DFT results

Compound & Symmetry & Method & Result \\
\hline
V2O5 & P41, no. 76 & r2SCAN+U & unit cell volume (28 atoms) 398.4 Å³ \\
Ti5Pt5Ge3Si2 & R3m, no. 160 & DFT (PBEsol) & cell volume V (hexagonal axes) 765.0 Å³; number of formula units Z 3 \\
PbHg2S2Se & Cmc21 & DFT (PBEsol) & cell volume V (Z = 4) 694.2 Å³; volume per atom 28.92 Å³ \\
In4NAs2Bi & R3m, no. 160 & DFT (LDA) & volume of the unit cell (hexagonal axes, 24 atoms) 628.5 Å³ \\